Computed values

Q: What does DFT (r2SCAN) give for monoclinic MgAu2HfO4 (No. 15)?
A: The modulus of rigidity is 43 GPa and the Young modulus is 116 GPa.

Task: estimate the SevenNet-0 (machine-learned potential) result for cubic MgTiFe4 (No. 216) (-0.5% uniaxial strain along [111]).
Answer: mean atomic volume 12.9 Å³ per atom

Task: estimate the HSE06 + spin-orbit coupling result for conduction electrons in triclinic C4H6FKN2O6S (No. 2) (remark: The electrons are so heavy that they may hop rather than move in bands, which the calculation assumes).
Answer: Seebeck coefficient S at T = 600 K and doping concentration 1e+18 cm⁻³ -762 μV/K, Seebeck coefficient S at T = 600 K and doping concentration 1e+19 cm⁻³ -563 μV/K, Seebeck coefficient S at T = 600 K and doping concentration 1e+20 cm⁻³ -364 μV/K and Seebeck coefficient S at T = 600 K and doping concentration 1e+21 cm⁻³ -159 μV/K

Q: What does RPA@r²SCAN give for Ni4Al3Ge (Im-3m)?
A: The formation energy per atom is -0.48 eV per atom.

Q: What does DFT (r2SCAN) give for a (100)-oriented orthorhombic Sc3PtSi3 surface (No. 62) (top layer Sc, then PtSi)?
A: The surface energy is 1.72 J m⁻².

Task: estimate the DFT (r2SCAN) result for Sc3RuPd2 (P4/mmm).
Answer: N(E_F) 0.53 per eV per atom

Task: estimate the DFT (r2SCAN) result for orthorhombic ZnHg2S2Se (No. 36).
Answer: theoretical minimum direct band gap 0.461 eV

Q: What does optPBE-vdW give for CdZn3Se3Te (P3m1) (-0.75% uniaxial strain along [11-20])?
A: The strain energy E_s is 0.216 meV per atom and the uniaxial stress (tension positive) is -0.335 GPa.

Q: What does r²SCAN with HSE06 band edges give for sodium at the indium position in cubic indium sesquioxide (site 24d at 0.28 0 0.25) (remark: further charges may be stable)?
A: The no-phonon line energy for electron trapping by the defect in charge state -1 is 1.01 eV, the d_FC (electron capture, initial charge state -1) is 0.85 eV, the ⟨ħω⟩ (e⁻ capture, initial q = -1) is 45 meV, the Huang–Rhys factor (lower bound) for electron capture in the -1 charge state is 18.9 and the classical electron capture barrier for charge state -1 is 0.01 eV.

Experimentally, Cu2CdSnS4 (I-42m) has a band gap of 1.4 eV (tetragonal).
Task: estimate the DFT (r2SCAN) result for stannite Cu2CdSnS4 (I-42m).
Answer: theoretical E_gap 0.31 eV

Task: estimate the r²SCAN+rVV10 result for C2H6AlBr3Te (Pbcm).
Answer: mean Al on-site force constant 203 N/m, mean C on-site force constant 715 N/m, mean H on-site force constant 224 N/m, mean Te on-site force constant 233 N/m and mean Br on-site force constant 75 N/m

Q: What does DFT (r2SCAN) give for the 121Sb Mössbauer spectrum of Li3CeSb2 (P-3m1)?
A: The Sb IS vs. InSb is 1.50 mm/s, the eQV_zz(Sb) is -0.72 mm/s, the Sb-site V_zz is 1.64 ×10²¹ V/m² and the quadrupole asymmetry parameter for antimony is 0.02.